Calculated properties

crystal  symmetry  functional  result
Ra3SnO  P63/mmc  HSE06 hybrid DFT  volume of the conventional unit cell (10 atoms) 362.6 Å³
GeSc₂SeTe₃  Imm2  PET-OMAD-S (machine-learned potential)  unit cell volume 376.1 Å³; number of formula units Z 2
Ca4Tl3F2  I4/mmm  r2SCAN+rVV10  cell volume (Z = 2) 421.7 Å³
Ga3AlNBi3  Pmm2  r2SCAN meta-GGA  cell volume 201.2 Å³; number of atoms in the cell 8; volume per atom 25.15 Å³